1. SnHgSe2 (space group P63mc, No. 186): r²SCAN+rVV10 cell volume V 242.9 Å³, number of formula units Z 2